DFT results

CaBi2TiO6 (R3) was studied in DFT (r2SCAN), where its formation energy relative to the convex hull equals 64 meV/atom, its cohesion energy equals 5.14 eV per atom, its crystal density equals 7.09 g cm⁻³ and its formation energy with SOC equals -2.209 eV per atom.
Within DFT (r2SCAN), Ca3Cd(CO3)4 (R32) is found to have a formation energy relative to the convex hull of 35 meV/atom, a cohesion energy of 5.76 eV per atom and a crystal density of 3.16 g cm⁻³.